DFT results

lithium manganese tantalum oxide (Li3MnTaO6) (space group C2) | r²SCAN+U | net magnetization: 0.32 T
Cu2SiSe2S (space group Cmc21) | r2SCAN meta-GGA | root mean square displacement (RMSD) of Cu along the crystallographic a axis at 298 K: 0.131 Å | rms vibrational amplitude of Cu in the b direction at 298 K: 0.124 Å | u_rms of Cu along c at 298 K: 0.117 Å | root mean square displacement (RMSD) of Si along the crystallographic a axis at 298 K: 0.087 Å | rms vibrational amplitude of Si in the b direction at 298 K: 0.088 Å | u_rms of Si along c at 298 K: 0.087 Å
Cs3AtO4 (space group Imm2) | r²SCAN+rVV10 | effective hole mass parallel to b: 0.49 mₑ | mh* along a: 34 mₑ
LiZrRhSn intermetallic (space group F-43m) | DFT-LDA | hole conductivity effective mass (directional harmonic mean): 0.941 mₑ | shear modulus (VRH average): 74.79 GPa | E_VRH: 191.8 GPa | C11: 212.8 GPa | C12: 113.7 GPa
gallium vanadium oxide (GaVO4) (space group Cmcm), point defect v_Ga | r²SCAN with HSE06 band edges (remark: further charges may be stable) | zero-phonon line for electron capture in charge state -2: 3.02 eV | lattice reorganization energy λ (e⁻ capture, initial q = -2): 1.13 eV | mean energy of the phonons coupled to electron capture by a center of charge -2: 83 meV | lower limit of the Huang-Rhys parameter for electron capture at q = -2: 13.6 | classical barrier for nonradiative electron capture in the -2 charge state: 0.78 eV | PL band maximum ħω_max for radiative capture of a CBM electron in charge state -2: 1.88 eV
yttrium zirconium tantalum nitride (YZrTaN4) (space group Pnma), (121) surface plane | DFT (PBEsol) | surface energy σ: 1.66 J m⁻²
Au(111) on YVO4(100) (zircon structure) | r²SCAN+rVV10 with HSE06 band edges | electron injection barrier: 0.750 eV
LaPtSb (space group I41md) | HISS | electronic density of states near the Fermi level (within about 0.2 eV): 0.371 states/eV per atom
NaLuCl4 (space group Pbcn), at 300 K | r²SCAN+rVV10 | size of cubic forces relative to harmonic forces in per cent for classical thermal motion: 24 | 4ph percentage of the scattering rate of heat-carrying modes: 15 | wave-like tunneling share of κL in percent: 25
scandium manganese germanide (ScMnGe) (space group P4/nmm) | r2SCAN meta-GGA | first-neighbor distance r(Mn–Ge): 2.61 Å | first-neighbor distance r(Sc–Ge): 2.82 Å
zirconium titanium palladium oxide (ZrTi2PdO) (space group I4/mcm) | LAK (remark: doubtful: it includes the strain energy of another functional's geometry) | formation energy: -1.35 eV/atom
Ni (001)–YAlO3 (100) interface | r²SCAN+rVV10 with HSE06 band edges | electron injection barrier: 3.09 eV
palladium platinum sulfide (PdPt4S8) (space group R-3m) | r2SCAN meta-GGA | vibrational Helmholtz free energy at 50 K: 41 meV/atom | vibrational Helmholtz free energy at 100 K: 37 meV/atom | vibrational Helmholtz free energy at 200 K: 22 meV/atom | vibrational Helmholtz free energy at 298 K: -3 meV/atom | vibrational Helmholtz free energy at 600 K: -121 meV/atom | vibrational Helmholtz free energy at 1000 K: -336 meV/atom
cesium mercury ruthenium chloride (CsHgRuCl6) (space group P312) | r²SCAN+rVV10 | electron effective mass for density of states calculations: 6.1 mₑ | conduction-band effective DOS at 300 K: 3.8e+20 per cm³ | energy distance to the next-lowest conduction band with the same spin orientation: 1.54 eV | effective mass of a hole (m*h): 12 mₑ | hole density-of-states effective mass: 11 mₑ | effective density of states for holes at T = 300 K: 8.6e+20 per cm³
Si–Zr–Ca–Al–O–N glass (24.4 at.% Si, 6.5 at.% Zr, 3.8 at.% Ca, 3.4 at.% Al, 44.6 at.% O and 17.3 at.% N) | r²SCAN+rVV10 (remark: a learned potential made the glass) | harmonic cV at 100 K: 0.221 J/g·K | harmonic cV at 150 K: 0.354 J/g·K | harmonic cV at 200 K: 0.466 J/g·K | harmonic cV at 250 K: 0.559 J/g·K | harmonic cV at 300 K: 0.634 J/g·K | harmonic cV at 400 K: 0.745 J/g·K
HfNb2Mo8 intermetallic (space group C2/m) | r2SCAN meta-GGA | V/N: 16.4 Å³/atom
SrSnN2 (space group I-42d) | GLLB-SC | hole conductivity effective mass (directional harmonic mean): 1.012 mₑ
Ca6ZrSe8 (space group Fm-3m), +2.4% biaxial strain in the (111) plane, other dimensions held | PET-OMat-S (machine-learned potential) | total energy per atom referenced to zero strain: 9.374 meV/atom | average in-plane stress (tensile positive): 2.165 GPa
TaNbRhCu (space group Pmmm) | r2SCAN meta-GGA | density of electronic states at εF: 0.72 per eV per atom
Eu(SO4)F (space group Pnma) | r2SCAN meta-GGA | net spin moment: 0.86 μB per atom
Hg2Zn2STe3 (space group Cm) | Stillinger-Weber (force field) | V/N: 28.7 Å³/atom
Y6Zn23 intermetallic (space group Fm-3m) | r2SCAN meta-GGA | rms atomic displacement of yttrium per Cartesian direction at 298 K: 0.085 Å | rms atomic displacement of zinc per Cartesian direction at 298 K: 0.095 Å
NiScF6 (space group R-3) | r²SCAN+U | heat capacity per unit mass at constant volume and 298 K: 0.761 J/g·K
TaBaO2N (space group P4/mmm) | r2SCAN meta-GGA | electron effective mass for density of states calculations: 0.74 mₑ | conduction-band effective DOS at 300 K: 1.6e+19 per cm³ | energy separation to the next conduction band: 0.08 eV | effective mass of a hole (m*h): 0.38 mₑ | hole density-of-states effective mass: 0.54 mₑ | effective density of states for holes at T = 300 K: 1e+19 per cm³